{"compound": "rock-salt InP", "system": "uniaxial strain ε = -2.25% along [111]", "method": "r2SCAN meta-GGA", "lowest Γ-point phonon frequency excluding acoustic modes (imaginary reported as negative) [cm-1]": 160.3}
{"compound": "Na₂AsPS₄", "space_group": "P1", "system": "uniaxial strain ε = +2% along [001]", "method": "r2SCAN meta-GGA", "lowest Γ-point phonon frequency excluding acoustic modes (imaginary reported as negative) [cm-1]": 61.37, "mean clamped-ion dielectric constant": 4.825, "polarization-averaged long-wavelength refractive index": 2.196}
{"compound": "CaAgP", "space_group": "P6₃/mmc", "method": "r2SCAN meta-GGA", "lowest Γ-point phonon frequency excluding acoustic modes (imaginary reported as negative) [cm-1]": 50.75, "orientation-averaged phonon thermal conductivity at 300 K [W/m·K]": 2.516, "lattice thermal conductivity perpendicular to the c axis at 300 K [W/m·K]": 2.687, "c-axis lattice thermal conductivity at 300 K [W/m·K]": 2.173, "Tr(κL)/3 at 300 K with zero isotopic mass variance [W/m·K]": 2.529}
{"compound": "LuSeF", "space_group": "P4/nmm", "method": "r2SCAN meta-GGA", "lowest Γ-point phonon frequency excluding acoustic modes (imaginary reported as negative) [cm-1]": 74.02, "mean clamped-ion dielectric constant": 6.224, "polarization-averaged long-wavelength refractive index": 2.495}
{"compound": "Hg₄ZnS₄Se", "space_group": "R3m", "system": "with the lattice vectors of Cd₄ZnS₄Se", "method": "DFT (PBEsol)", "lowest Γ-point phonon frequency excluding acoustic modes (imaginary reported as negative) [cm-1]": 19.09}
{"compound": "CoB", "space_group": "P-6m2", "method": "optB88-vdW", "lowest Γ-point phonon frequency excluding acoustic modes (imaginary reported as negative) [cm-1]": 516.0}
{"compound": "CsNa₂H₃", "space_group": "Immm", "method": "MACE-MPA-0 (machine-learned potential)", "lowest Γ-point phonon frequency excluding acoustic modes (imaginary reported as negative) [cm-1]": 73.74}
{"compound": "CdZn₄SeTe₄", "space_group": "R3m", "method": "r2SCAN meta-GGA", "lowest Γ-point phonon frequency excluding acoustic modes (imaginary reported as negative) [cm-1]": 26.27, "orientation-averaged phonon thermal conductivity at 300 K [W/m·K]": 4.628, "lattice thermal conductivity perpendicular to the c axis at 300 K [W/m·K]": 5.163, "Tr(κL)/3 at 300 K with zero isotopic mass variance [W/m·K]": 4.739}
{"compound": "kesterite-type Cu₂ZnSnSe₄", "system": "biaxial ε∥ = +0.5%, (100) plane", "method": "PET-OMat-S (machine-learned potential)", "lowest Γ-point phonon frequency excluding acoustic modes (imaginary reported as negative) [cm-1]": 57.77}
{"compound": "ScFBrI", "space_group": "R3m", "method": "SevenNet-l3i5+D3(BJ) (machine-learned potential)", "lowest Γ-point phonon frequency excluding acoustic modes (imaginary reported as negative) [cm-1]": 59.81}
{"compound": "Zr₂WAl₂", "space_group": "P4/mbm", "method": "HSE06 hybrid DFT", "lowest Γ-point phonon frequency excluding acoustic modes (imaginary reported as negative) [cm-1]": 84.78}
{"compound": "Sn₂SSe₂Te", "space_group": "Imm2", "method": "MACE-MPA-0 (machine-learned potential)", "lowest Γ-point phonon frequency excluding acoustic modes (imaginary reported as negative) [cm-1]": 41.18}